With PBEsol, we obtain for D022 VNi3 (space group I4/mmm) (+1.6% [001] uniaxial strain) a lowest ω_opt(Γ) (< 0 if imaginary) of 209.5 cm^-1.
Calculations on orthorhombic BaAl2O4 (space group Ama2) with PBEsol yield a lowest ω_opt(Γ) (< 0 if imaginary) of 37.46 cm^-1, a mean electronic dielectric constant ε∞ of 3.089 and an isotropically averaged refractive index n(λ → ∞) of 1.758. Experiment gives BaAl2O4 (P63) a refractive index of 1.683 (at 589 nm).
With PBEsol, we obtain for monoclinic MoIr3Pt2 (space group C2/m) a lowest ω_opt(Γ) (< 0 if imaginary) of 88.91 cm^-1.
With PET-OMat-S (machine-learned potential), we obtain for monoclinic SrScCuTe3 (space group P21/m) a lowest ω_opt(Γ) (< 0 if imaginary) of 31.35 cm^-1, a lattice thermal conductivity at 300 K, averaged over x, y and z of 1.141 W/mK and a directionally averaged lattice thermal conductivity at 300 K without isotope scattering of 1.145 W/mK.
With PET-MAD-S 1.6 (machine-learned potential), we obtain for orthorhombic InGa2Sb3 (space group Pmm2) a lowest ω_opt(Γ) (< 0 if imaginary) of 37.85 cm^-1, a lattice thermal conductivity at 300 K, averaged over x, y and z of 13.23 W/mK and a directionally averaged lattice thermal conductivity at 300 K without isotope scattering of 13.34 W/mK.
With PBEsol, we obtain for Hg4SSe3 (space group Pmmm) a lowest ω_opt(Γ) (< 0 if imaginary) of -70.69 cm^-1.
With PET-OMat-S (machine-learned potential), we obtain for hexagonal MoP (space group P-6m2) (+2% biaxial strain parallel to (11-20), zero out-of-plane strain) a lowest ω_opt(Γ) (< 0 if imaginary) of 331.1 cm^-1.
Calculations on hexagonal TaCoGe (space group P63mc) with SevenNet-l3i5 (machine-learned potential) yield a lowest ω_opt(Γ) (< 0 if imaginary) of 90.10 cm^-1.
Calculations on cubic Pd3Zn (space group Pm-3m) (+1.5% biaxial strain parallel to (001), zero out-of-plane strain) with HSE06 yield a lowest ω_opt(Γ) (< 0 if imaginary) of 119.0 cm^-1.
With r2SCAN, we obtain for tetragonal CdCu4 (space group I4/m) a lowest ω_opt(Γ) (< 0 if imaginary) of 118.1 cm^-1.
With MACE-MPA-0 (machine-learned potential), we obtain for LuMn2Si2 (space group I4/mmm) a lowest ω_opt(Γ) (< 0 if imaginary) of 113.2 cm^-1.
Calculations on tetragonal LaMnFeSi2 (space group I-4m2) with r2SCAN yield a lowest ω_opt(Γ) (< 0 if imaginary) of 127.0 cm^-1.
Calculations on trigonal Hg2Zn6S5Se3 (space group P3m1) with PBEsol yield a lowest ω_opt(Γ) (< 0 if imaginary) of 14.62 cm^-1.
Calculations on rhombohedral CaMgAsCl (space group R-3m) with PET-OMAD-S+D3(BJ) (machine-learned potential) yield a lowest ω_opt(Γ) (< 0 if imaginary) of 82.51 cm^-1.
With r2SCAN, we obtain for Co2Al2Si (space group P-3m1) a lowest ω_opt(Γ) (< 0 if imaginary) of 232.0 cm^-1.
Calculations on rhombohedral PbSnSSe (space group R3m) (+0.8% (0001) biaxial strain) with PBEsol yield a lowest ω_opt(Γ) (< 0 if imaginary) of 29.71 cm^-1.
With BEEF-vdW, we obtain for Al2B (space group P-3m1) a lowest ω_opt(Γ) (< 0 if imaginary) of 267.4 cm^-1.
Calculations on hexagonal Mg3BN3 (space group P63/m) with PET-OMat-S (machine-learned potential) yield a lowest ω_opt(Γ) (< 0 if imaginary) of 215.2 cm^-1, a lattice thermal conductivity at 300 K, averaged over x, y and z of 10.62 W/mK, a basal-plane (⊥ c) lattice thermal conductivity at T = 300 K of 10.95 W/mK, a c-axis phonon thermal conductivity κph at T = 300 K of 9.966 W/mK and a directionally averaged lattice thermal conductivity at 300 K without isotope scattering of 10.92 W/mK.
Calculations on Hg2Zn3STe4 (space group R3m) with PBEsol yield a lowest ω_opt(Γ) (< 0 if imaginary) of 18.03 cm^-1.
With PBEsol, we obtain for trigonal LiInTe2 (space group P-3m1) a lowest ω_opt(Γ) (< 0 if imaginary) of 85.12 cm^-1.
With PET-OMat-S (machine-learned potential), we obtain for rhombohedral Hg2Zn3S4Se (space group R3m) a lowest ω_opt(Γ) (< 0 if imaginary) of 21.88 cm^-1.
Calculations on Sc3Y2Al2N7 (space group R-3m) with PBEsol yield a lowest ω_opt(Γ) (< 0 if imaginary) of 74.25 cm^-1.
With HSE06, we obtain for tetragonal ZrWCoSi2 (space group I-4m2) (+3% biaxial strain parallel to (110), zero out-of-plane strain) a lowest ω_opt(Γ) (< 0 if imaginary) of 94.04 cm^-1.
Calculations on BaGa2PbO6 (space group R-3) with HISS yield a lowest ω_opt(Γ) (< 0 if imaginary) of 72.74 cm^-1.